Computed values

PBEsol run on β-Zn2P2O7 finished: cell volume = 237.0 Å³, number of atoms in the cell = 22
r²SCAN+rVV10 run on Fr2HCl [R-3m] finished: conventional cell volume (hexagonal axes) = 461.5 Å³, number of atoms in the cell = 12
PBEsol run on GaInAl2O6 [P-6m2] finished: unit cell volume = 110.3 Å³, number of formula units Z = 1
PET-MAD-S 1.6 (machine-learned potential) run on Ge2Bi2Te5 [Cm] finished: volume of the unit cell = 600.8 Å³, number of formula units Z = 2, volume per atom = 33.38 Å³
r²SCAN+U run on Na4FeO5 [P-1] finished: cell volume = 241.2 Å³, number of formula units Z = 2, volume per atom = 12.06 Å³
r2SCAN run on Ni2AuTa [I4/mmm] finished: volume of the unit cell (Z = 2) = 109.7 Å³
r²SCAN+D3(BJ) run on Sn3Ti2S4Se6 [P3m1] finished: unit cell volume = 350.7 Å³, number of formula units Z = 1
SevenNet-l3i5 (machine-learned potential) run on SnGeSi [C2/m] finished: unit cell volume = 309.4 Å³, number of formula units Z = 4
HSE06+D3 run on LaTeCl [P4/nmm] finished: cell volume V (Z = 2) = 162.6 Å³, volume per atom = 27.10 Å³
PBE+U run on NiFeGe2O6 [C2/c] finished: cell volume V = 460.8 Å³, number of atoms in the cell = 40
MACE-MPA-0 (machine-learned potential) run on CoPd7 [Fm-3m] finished: unit-cell volume = 481.6 Å³, number of formula units Z = 4, volume per atom = 15.05 Å³
SevenNet-0 (machine-learned potential) run on Ir2ZrHfCa [I-4m2] finished: conventional cell volume (Z = 2) = 224.1 Å³, volume per atom = 22.41 Å³